Computed values

orthorhombic GaSe in Pnnm, #58
functional: TASK
onset of strong absorption (10 per μm): 2.539 eV
reflectance at 589 nm: 30.02 %
refractive index at 589 nm: 3.424
extinction coefficient at 589 nm: 0.000
refractive index at 193 nm: 1.922
extinction coefficient at 193 nm: 2.319
lab value: GaSe (phase not stated): refractive index 2.94 (at 589 nm)

monoclinic InAl2As3 in Cm, #8, ordered Imm2 structure
functional: r2SCAN
onset of strong absorption (10 per μm): 2.659 eV
reflectance at 589 nm: 31.88 %
refractive index at 589 nm: 3.585
extinction coefficient at 589 nm: 0.168
refractive index at 193 nm: 1.375
extinction coefficient at 193 nm: 2.622

tetragonal Pb2ZnF6 in I4/mmm, #139
functional: r2SCAN
onset of strong absorption (10 per μm): 5.457 eV
reflectance at 589 nm: 8.862 %
refractive index at 589 nm: 1.848
extinction coefficient at 589 nm: 0.000
refractive index at 193 nm: 2.323
extinction coefficient at 193 nm: 1.018

orthorhombic In2AlBP4 in Amm2, #38
functional: PBEsol
onset of strong absorption (10 per μm): 1.945 eV
reflectance at 589 nm: 36.04 %
refractive index at 589 nm: 3.900
extinction coefficient at 589 nm: 0.617
refractive index at 193 nm: 1.224
extinction coefficient at 193 nm: 2.599

tetragonal BaAgPS4 in I-4, #82
functional: mBJ
onset of strong absorption (10 per μm): 4.163 eV
reflectance at 589 nm: 12.09 %
refractive index at 589 nm: 2.066
extinction coefficient at 589 nm: 0.000
refractive index at 193 nm: 1.986
extinction coefficient at 193 nm: 1.099

cubic Hg3CdS4 in P-43m, #215
functional: GW (G0W0 from HSE06)
onset of strong absorption (10 per μm): 1.977 eV
reflectance at 589 nm: 22.91 %
refractive index at 589 nm: 2.732
extinction coefficient at 589 nm: 0.497
refractive index at 193 nm: 2.529
extinction coefficient at 193 nm: 1.160

HgBrI in Cmc21, at 4 GPa
functional: HSE06+D3
onset of strong absorption (10 per μm): 3.031 eV
reflectance at 589 nm: 20.56 %
refractive index at 589 nm: 2.659
extinction coefficient at 589 nm: 0.002
refractive index at 193 nm: 2.485
extinction coefficient at 193 nm: 1.411